Computed values

Q: What does B3LYP give for B20 CoSi (P213)?
A: The magnetic moment is 0.00 μB per formula unit.

Task: estimate the DFT-r2SCAN result for CrNbO4 (C2/m).
Answer: magnetic moment 0.00 μB per formula unit

Q: What does DFT-r2SCAN give for TiAu2 (I4/mmm) (remark: other calculations of this phase find no net moment)?
A: The magnetic moment is 0.53 μB per formula unit.

Task: estimate the DFT-PBEsol result for FeNiAsBr (P3m1) (remark: another spin order may be lower).
Answer: magnetic moment 2.02 μB per formula unit